With RPBE, we obtain for AlB2-type MgB2 an elastic constant C33 of 256 GPa, an elastic constant C44 of 67.3 GPa and an elastic constant C66 of 176 GPa.
With r2SCAN+rVV10, we obtain for PtSnS4 (P2/m) (for T = 600 K) a frequency below which heat is carried in 100 nm grains (50%) of 84 cm-1 and a frequency below which heat is carried in 100 nm grains (90%) of 137 cm-1.
With r²SCAN, we obtain for ZnCrTeO6 (P-31c) a magnetic moment of 0.22 μB per atom.
With r2SCAN+rVV10, we obtain for C6H12N2S2 (P21/c) a bulk modulus of 15 GPa.
With HSE, we obtain for Bi6SeO12 (R-3) a theoretical band gap of 3.03 eV.
Calculations on VCo5Cu2 (I4/mmm) with GGA-PBEsol (remark: doubtful) yield a density of 9.150 g/cm³, a mean distance to the nearest neighbour of 2.456 Å, a lattice constant a of 3.491 Å, a lattice constant c of 14.08 Å and a mean distance from the Co site to its 12 nearest neighbours of 2.472 Å.
Calculations on Zr2Si (I4/mcm) with r²SCAN yield a resistivity at 300 K of a square wire 8 nm wide in r2SCAN, with any correction for spin-orbit coupling of 20.0 μΩ cm, a Drude lifetime of the electrons at 300 K in r2SCAN, with any correction for spin-orbit coupling of 19.1 fs, a phonon-limited resistivity at 77 K by Ziman's formula in r2SCAN, with any correction for spin-orbit coupling of 2.44 μΩ cm, a plasma energy in r2SCAN, with any correction for spin-orbit coupling of 3.54 eV, a rise of the phonon-limited resistivity with temperature at 300 K of 0.380 % per K and a ratio of the highest to the lowest resistivity by direction in r2SCAN, with any correction for spin-orbit coupling of 2.61.
Calculations on Nb on W's site in YCuW2O8 (P-1) with r2SCAN with HSE06 band edges (remark: further charges may be stable) yield an emission width at 300 K (electron capture at charge 0) of 0.41 eV.